Calculated properties

[r²SCAN+rVV10] Rb2InGe4As7 in Cm, No. 8: unit cell volume = 826.0 Å³, number of formula units Z = 2, volume per atom = 29.50 Å³